Computed values

Formula & Space group & Method & Conventional cell volume (Z = 4) [Å³] & Volume per atom [Å³] \\
\hline
CoAlO₃ & Pna2₁, orthorhombic & r2SCAN meta-GGA & 165.4 & 8.270 \\